{"compound": "Zr3N2", "space_group": "R-3m", "method": "rev-vdW-DF2", "calculated bandgap [eV]": 0.00}